When Fm-3m Pb(100) on Cmcm ZrGe2(010) is calculated with r²SCAN+rVV10, the ideal work of separation is 1.40 J/m^2, the shortest distance across the interface is 2.88 Å and the contact potential across the interface is -0.624 eV.
We ran r²SCAN+rVV10 on orthorhombic CsPbBr₃(010) with an YSF(101̄0) overlayer and found that its ideal work of separation is 0.436 J/m^2, its shortest distance across the interface is 2.59 Å and its interface dipole Δ is 0.0330 eV.
When TiO₂(112) (I4₁/amd) with a BaI₂(100) overlayer is calculated with r²SCAN+rVV10, the ideal work of separation is 0.55 J/m^2, the shortest distance across the interface is 2.61 Å and the interface dipole Δ is 0.07 eV.
When R3m InSe(0001) on Pbcm PbO(100) is calculated with r²SCAN+rVV10, the ideal work of separation is 0.28 J/m^2, the shortest distance across the interface is 3.75 Å and the interface dipole Δ is 0.23 eV.